First-principles data

formula & space group & case & method & lattice thermal conductivity along the a axis within a single 100 nm grain [W/(m K)] & intragrain lattice thermal conductivity along b for a grain size of 100 nm [W/(m K)] & lattice contribution to the thermal conductivity along c within one grain of size 100 nm [W/(m K)] \\
\hline
Gd$_3$AuO$_6$ & P-1 & at T = 300 K & r2SCAN & 3.6 & 3.8 & 3.0 \\
CdIn$_4$As$_4$S & R3m & at T = 300 K & r2SCAN+rVV10 & 6.1 & 6.1 & 3.8 \\
Y(CN$_2$)F & P2$_1$/m & at T = 600 K & r2SCAN & 3.0 & 3.1 & 2.4 \\
Sr$_3$InP$_3$ & Pnma & at T = 300 K & r2SCAN+rVV10 & 0.96 & 2.4 & 1.2 \\